Calculated properties

[HSE06] Al2AsGa4Sb5(100) surface (C2), t_film = 19.2 Å: valence band maximum below the vacuum level = 5.03 eV
[r²SCAN] HHoSe (P-6m2): max. EO coefficient rij = 1.34 pm/V, maximum n³r = 29.5 pm/V, maximum electro-optic figure of merit n³r/ε (ε along the field) = 2.27 pm/V
[r²SCAN] Ga2PtSr2 (C2/m): C11 = 60.2 GPa, C12 = 37.4 GPa, C13 = 34.8 GPa, C22 = 68.9 GPa, C23 = 40.5 GPa, C33 = 78.0 GPa
[r²SCAN and PBEsol+U] CrSe4TiV (Cm) (remark: signs depend on the cell's orientation): piezoelectric constant d31 = 0.2 pC/N, piezoelectric constant d32 = 2.2 pC/N, piezoelectric constant d33 = -0.8 pC/N, piezoelectric constant d35 = 0.8 pC/N
[r²SCAN] Ca3InP3 (Pnma): dimensionless Fröhlich coupling strength for electrons = 0.926, polaron binding energy for electrons = 31 meV, electron-polaron mass m_pol = 0.43 mₑ, hole Fröhlich coupling constant = 0.998, hole polaron binding energy = 34 meV, m* (hole polaron) = 0.55 mₑ
[r²SCAN] N6WZr3 (Cmc21), at 600 kelvin: 3rd-order/2nd-order force ratio in percent for thermal displacements with classical statistics = 19, percentage of the inverse lifetime of heat-carrying phonons due to four-phonon collisions = 7, wave-like tunneling share of κL in percent = 19
[HSE12s] Co5Ir3Nb4 (P2/m): density of states within about 0.4 eV of the Fermi energy = 0.597 states/eV per atom, degree of spin polarisation around EF = 8.64 %, largest local spin magnetic moment μ_spin = 2.464 μB
[r²SCAN] Ti3AuH3 (Pm-3n): lightness (L*) = 79, a* (CIELAB colour) = -3, CIE b* = 2, CIELAB chroma = 4
[N12] B2Al5As4Sb3 (R3m): G_Hill = 39.84 GPa, VRH-averaged elastic modulus E = 100.8 GPa, single-crystal elastic constant C11 = 118.9 GPa, single-crystal elastic constant C12 = 43.52 GPa, single-crystal elastic constant C13 = 41.33 GPa, single-crystal elastic constant C33 = 160.4 GPa
[r²SCAN] Al4La(001) surface (I4/mmm), outermost layer half a plane of La, subsurface Al: work function = 2.99 eV
[r²SCAN] ordered YCu2Ge1.5Si0.5 (P-4m2): ρλ product along the least favorable axis = 18.2 ×10⁻¹⁶ Ω m²
[HSE06] Sr(SCN)2 (C2/c), F on S's site: (-1/+1) charge transition level above the VBM = 1.17 eV, (-1/+1) charge transition level below the CBM = 3.84 eV
[HSE06+D3] I2Mg2Te (R-3m): formation energy from the elements = -1.13 eV per atom
[r²SCAN] rhombohedral perovskite CuLaO3(10-14) surface: surface formation energy = 1.20 J/m2
[r²SCAN with dielectric-dependent hybrid r²SCAN band edges] a-Al2O3 in contact with InAlAs2(001) (remark: a learned potential made the glass; this method failed its lab check): valence-band edge of the semiconductor above that of the insulator = 4.35 eV, internal photoemission threshold = 3.01 eV
[r²SCAN] La4RuCu (C2/c): mean La Bader volume = 29.2 Å^3, mean Ru Bader volume = 34.2 Å^3, mean Cu Bader volume = 32.3 Å^3
[r²SCAN] AlCuHg2S4(110) surface (I-4), outermost layer half a plane of CuHg, subsurface S: ESS − EV (filled surface states) = 0.23 eV, direction-averaged surface stress (tensile positive) = 0.1 N/m
[r²SCAN] GaO6SbZr (P42nm) (remark: signs depend on the cell's orientation): SHG tensor component d33 = 1.39 pm/V, SHG tensor component d31 = -0.31 pm/V
[HSE06+SOC] Bi2Ni4Sb2Ti3 (I-42m): electrical conductivity per relaxation time σ/τ of the undoped material at 300 K = 1.6e-05 ×10¹⁸ per Ω m s, electrical conductivity per relaxation time σ/τ of the undoped material at 600 K = 0.020 ×10¹⁸ per Ω m s, electrical conductivity per relaxation time σ/τ of the undoped material at 900 K = 0.27 ×10¹⁸ per Ω m s
[r²SCAN+rVV10] Br8H2TlU (P-1): energy above the hull (EAH) = 10 meV per atom, energy of cohesion = 3.03 eV per atom, volumetric mass density = 4.65 g/cm³, DFT+SOC formation energy = -0.952 eV per atom
[r²SCAN] Cr3Mg2ScSe8 (R-3m): root-mean-square displacement of Mg along one axis at 298 K = 0.103 Å, root-mean-square displacement of Sc along one axis at 298 K = 0.105 Å, root-mean-square displacement of Cr along one axis at 298 K = 0.087 Å, root-mean-square displacement of Se along one axis at 298 K = 0.093 Å
[r²SCAN+U+rVV10] manganese(II) perrhenate (MnRe2O8) (C2/m): relative change in cell parameter a (%) for a relative volume change of 1% = 0.16, percentage b-axis strain at 1% volumetric strain = 0.00, Δc/c (%) per 1% ΔV/V = 0.84
[r²SCAN] FrAu (Fm-3m): cell volume per atom = 50.0 Å³ per atom
[r²SCAN] La3CuGa10 (Pmmm): real dielectric function ε1(633 nm) = -0.16, absorptive part ε2 of the complex permittivity for 633 nm light = 26